Computed values

- monoclinic WAl2O5 [P2_1/c]: DFT (r2SCAN) total magnetic moment per formula unit 0.00 μB